Cs₃Sr₂Br₄Cl₃ (Imm2) by r²SCAN+rVV10 shifted to the HSE06 gap -> long-wavelength refractive index 1.64, electronic contribution to the dielectric constant 2.68, real part of the complex refractive index at 589 nm 1.66, Δn (long-wavelength limit) 0.011, birefringence value (Δn) at λ = 589 nm 0.012, Vd 40
Cs2YbBrCl3 (I4mm) by r²SCAN+rVV10 shifted to the HSE06 gap -> long-wavelength refractive index 1.66, electronic contribution to the dielectric constant 2.75, real part of the complex refractive index at 589 nm 1.69, Δn (long-wavelength limit) 0.010, birefringence value (Δn) at λ = 589 nm 0.018, Vd 22
Ag₂MgGaF₇ weberite by r²SCAN shifted to the HSE06 gap -> long-wavelength refractive index 1.54, electronic contribution to the dielectric constant 2.37, real part of the complex refractive index at 589 nm 1.55, Δn (long-wavelength limit) 0.002, birefringence value (Δn) at λ = 589 nm 0.002, Vd 64
SrInPuCl₆ (P-31c) by r²SCAN+rVV10 shifted to the HSE06 gap -> long-wavelength refractive index 1.72, electronic contribution to the dielectric constant 2.95, real part of the complex refractive index at 589 nm 1.75, Δn (long-wavelength limit) 0.035, birefringence value (Δn) at λ = 589 nm 0.037, Vd 35
BaPbTeSe (P4/mmm) by r²SCAN+rVV10 shifted to the HSE06 gap -> long-wavelength refractive index 3.33, electronic contribution to the dielectric constant 11.1, real part of the complex refractive index at 589 nm 5.34, Δn (long-wavelength limit) 0.431, birefringence value (Δn) at λ = 589 nm 1.730, threshold energy for direct absorption of 1 per micrometer 1.74 eV
Rb₂LiPO₄ (Cmc2₁) by r²SCAN shifted to the HSE06 gap -> long-wavelength refractive index 1.57, electronic contribution to the dielectric constant 2.47, real part of the complex refractive index at 589 nm 1.58, Δn (long-wavelength limit) 0.006, birefringence value (Δn) at λ = 589 nm 0.007, Vd 75
KLaSiS₄ (P2₁) by r²SCAN+rVV10 shifted to the HSE06 gap -> long-wavelength refractive index 2.17, electronic contribution to the dielectric constant 4.71, real part of the complex refractive index at 589 nm 2.25, Δn (long-wavelength limit) 0.072, birefringence value (Δn) at λ = 589 nm 0.087, Vd 19
TiTe5 (Cm) by r²SCAN shifted to the HSE06 gap + SOC -> long-wavelength refractive index 5.68, electronic contribution to the dielectric constant 32.3, real part of the complex refractive index at 589 nm 3.48, Δn (long-wavelength limit) 3.357, birefringence value (Δn) at λ = 589 nm 0.302, threshold energy for direct absorption of 1 per micrometer 0.45 eV
C₆H₅ClN₂O₂ (P-1) by r²SCAN+rVV10 shifted to the HSE06 gap -> long-wavelength refractive index 1.94, electronic contribution to the dielectric constant 3.75, real part of the complex refractive index at 589 nm 2.09, Δn (long-wavelength limit) 0.673, birefringence value (Δn) at λ = 589 nm 0.925, threshold energy for direct absorption of 1 per micrometer 2.78 eV
BaBiSe₂F (P4/nmm) by r²SCAN+rVV10 shifted to the HSE06 gap -> long-wavelength refractive index 3.59, electronic contribution to the dielectric constant 12.9, real part of the complex refractive index at 589 nm 4.79, Δn (long-wavelength limit) 1.164, birefringence value (Δn) at λ = 589 nm 2.396, threshold energy for direct absorption of 1 per micrometer 1.05 eV
FeSnSbO₆ (P-31c) by r²SCAN+U shifted to the HSE06 gap -> long-wavelength refractive index 2.07, electronic contribution to the dielectric constant 4.29, real part of the complex refractive index at 589 nm 2.15, Δn (long-wavelength limit) 0.055, birefringence value (Δn) at λ = 589 nm 0.045, Vd 18
Rb₂Ba(SeO₃)₂ (R-3m) by r²SCAN+rVV10 shifted to the HSE06 gap -> long-wavelength refractive index 1.56, electronic contribution to the dielectric constant 2.45, real part of the complex refractive index at 589 nm 1.58, Δn (long-wavelength limit) 0.100, birefringence value (Δn) at λ = 589 nm 0.109, Vd 38
Rb₂SnBr₂Cl₂ (I4/mmm) by r²SCAN+rVV10 shifted to the HSE06 gap -> long-wavelength refractive index 1.99, electronic contribution to the dielectric constant 3.94, real part of the complex refractive index at 589 nm 2.24, Δn (long-wavelength limit) 0.137, birefringence value (Δn) at λ = 589 nm 0.392, threshold energy for direct absorption of 1 per micrometer 1.91 eV
C6H12PN3 (R3m) by r²SCAN+rVV10 shifted to the HSE06 gap -> long-wavelength refractive index 1.75, electronic contribution to the dielectric constant 3.06, real part of the complex refractive index at 589 nm 1.77, Δn (long-wavelength limit) 0.039, birefringence value (Δn) at λ = 589 nm 0.043, Vd 41
MnV₃O₉ (C2/c) by r²SCAN+U shifted to the HSE06 gap -> long-wavelength refractive index 2.09, electronic contribution to the dielectric constant 4.36, real part of the complex refractive index at 589 nm 2.20, Δn (long-wavelength limit) 0.049, birefringence value (Δn) at λ = 589 nm 0.040, threshold energy for direct absorption of 1 per micrometer 2.70 eV
graftonite Fe3(PO4)2 (P21/c) by r²SCAN+U shifted to the HSE06 gap -> long-wavelength refractive index 1.75, electronic contribution to the dielectric constant 3.05, real part of the complex refractive index at 589 nm 1.77, Δn (long-wavelength limit) 0.011, birefringence value (Δn) at λ = 589 nm 0.012, Vd 48; vs experiment: Fe3(PO4)2 (sarcopside, P21/c): refractive index = 1.73 (at 589 nm, greatest principal value, natural mineral)